orthorhombic LaAsTe (#62) / DFT-r2SCAN / total spin moment 0.00 μB/formula unit
Ce6Pd13Cd4 (Im-3m) / DFT-r2SCAN / magnetic moment per formula unit 0.00 μB
tetragonal FeCoNi2 intermetallic (#123) / DFT (LDA) / net magnetic moment 5.4 μB per formula unit
orthorhombic BaMgGeSe4 (#40) / r2SCAN+rVV10 / magnetic moment per formula unit 0.00 μB